| Crystal | Space group | Case | Functional | Remark | Result | experiment |
|---|---|---|---|---|---|---|
| triclinic Sr2B2O5 | P-1 | - | DFT-r2SCAN | without LO-TO splitting | highest-frequency Γ mode without LO–TO splitting 1427 1/cm | - |
| rhombohedral rubidium lanthanum protactinium selenide Rb3La3PaSe8 | R-3m | - | r2SCAN+rVV10 | - | bulk/shear modulus ratio 1.70; longitudinal wave velocity 3.41 km/s; transverse speed of sound 1.96 km/s; vm 2.18 km/s; θD 198 K; theoretical minimum κL 0.38 W/mK | - |
| Cu2CoSnSe4 | I-42m | - | PBEsol+SOC | - | highest spin moment of any atom 1.775 Bohr magnetons; largest orbital moment magnitude on any atom 0.152 Bohr magnetons | - |
| cubic copper zinc oxide Cu2ZnO4 | Fd-3m | (3 1 1) surface plane, outermost layer Cu, subsurface 3 O, from the bulk band edges | DFT-r2SCAN | - | surface ionization potential (IP) 6.3 eV | - |
| tetragonal ordered Ti1.5Hf0.5In | P4/mmm | - | DFT-PBEsol | - | formation energy per atom -0.1 eV atom⁻¹ | - |
| NaF(100) [Fm-3m]/Si(110) [Fd-3m] interface, coincidence cell 2 | - | - | r2SCAN+rVV10 with HSE06 band edges | - | Ev(film) - Ev(substrate) -4.94 eV; Ec(film) - Ec(substrate) 2.78 eV | - |
| triclinic C7H14ClNS2Sn | P-1 | - | r2SCAN+rVV10 | - | shear modulus 5.4 GPa; Young modulus 14.0 GPa; Poisson's coefficient ν 0.29; density 1.93 g/cm^3; bulk modulus of elasticity 10.9 GPa; A^U 2.3 | - |
| HgCdTe2 | Pmn21 | interstitial Te | r2SCAN+rVV10 with HSE06 band edges | further charges may be stable | zero-phonon line for electron capture in charge state +2 0.52 eV; Franck–Condon shift for electron capture at charge +2 0.70 eV; mean phonon energy ħω for electron capture at q = +2 10 meV; Huang–Rhys factor S (lower bound, electron capture, q = +2) 70.7; classical electron capture barrier for charge state +2 0.01 eV | - |
| hcp Y | P63/mmc | - | B3LYP | - | θD 250 K | Debye temperature = 268 K (calorimetric, low-temperature specific heat) |
| UPAs | P4/nmm | - | PET-OMat-S (machine-learned potential) | - | average volume per atom 20 A^3/atom | - |
| orthorhombic rubidium gold chloride Rb2AuCl | Cmcm | +1.2% uniaxial strain parallel to [010] | DFT-r2SCAN | - | lowest zone-centre optic mode frequency (negative when imaginary) 23.69 1/cm | - |
| Ca1.524Ba1.476SnO | Pm-3m | random substitutional alloy | r2SCAN+rVV10 | - | mixing energy per atom (ΔE_mix) 68.5 meV/atom; interaction parameter Ω 0.457 eV per shared site; density 4.87 g/cm^3; V/V_Vegard − 1 1.8 % | - |
| B-Ta2O5 | C2/c | Sn on Ta's site | r2SCAN with HSE06 band edges | further charges may be stable | zero-phonon line for electron capture in charge state 0 3.76 eV; mean phonon energy ħω for electron capture at q = 0 53 meV; PL peak position for radiative electron capture by the 0 charge state 2.48 eV | - |
| Mg2ScCd | I4/mmm | - | DFT-PBEsol | - | average volume per atom 21 A^3/atom | - |
| rhombohedral intermetallic Mg6Zn7 | R-3m | interstitial fluorine | DFT-r2SCAN | - | Eb of one added F atom 4.40 eV; effective volume of one added fluorine atom 7.8 Å^3; change in total magnetization of the cell upon insertion of one F atom 0.00 Bohr magnetons | - |
| monoclinic lanthanum beryllium oxide La2BeO4 | P21/c | - | PBE0 | - | Eg (PBE0) 6.28 eV | - |
| orthorhombic intermetallic TiPt2 | Immm | - | DFT-r2SCAN | - | average volume per atom 15 A^3/atom | - |
| orthorhombic cobalt vanadium oxide CoVO4 | Cmcm | (1 0 0) surface plane, d_slab = 8.1 Å | DFT-HSE06 | - | calculated band gap 1.6 eV | - |
| rhombohedral beryllium zinc selenide Be3Zn2Se5 | R3m | - | DFT-PBEsol | - | lowest zone-centre optic mode frequency (negative when imaginary) 43.76 1/cm; relative permittivity εr (electronic contribution, averaged over directions) 6.567; static refractive index n(0) averaged over directions 2.563; signed birefringence (nε − nω) 0.019 | - |
| orthorhombic CuInZrSeS2 | Cmcm | - | DFT-r2SCAN | - | In quadrupolar coupling magnitude 54.8 MHz; highest In NQR frequency 8.53 MHz; principal component of the electric field gradient at the zirconium site 4.05 ×10²¹ V/m²; ηQ(Zr) 0.02; Zr quadrupolar coupling magnitude 17.2 MHz; highest Zr NQR frequency 5.17 MHz | - |
| FeCo4Ir | P4/mmm | - | DFT-r2SCAN | - | L* 77; colour parameter a* 6; CIELAB b* -2; C* (CIELAB color) 6 | - |
| rhombohedral MgSeO3·6H2O | R3 | - | r2SCAN+rVV10 shifted to the HSE06 gap | - | direct absorption onset at α = 1 μm⁻¹ 6.74 eV; calculated onset–gap separation (E_onset − E_gap) 0.07 eV; direct absorption onset at α = 10 μm⁻¹ 6.74 eV; direct contribution to the absorption coefficient at 589 nm 0.00 per μm; ideal solar cell efficiency for a 0.5 μm thick absorber with direct absorption only 0.0 % | - |
| Nb2V2GeSi | P4mm | - | DFT-r2SCAN | - | ρ × λ (worst axis) 20.6 ×10⁻¹⁶ Ω m² | - |
| monoclinic Sc2Mn2GeSiC | Cm | - | DFT-r2SCAN | - | electronic density of states at the Fermi level N(EF) 0.47 per eV per atom | - |